First-principles data

crystal, symmetry, method, net spin moment [μ_B/atom]
ScMnCu4Ga2, P4/mmm, DFT-r2SCAN, 0.5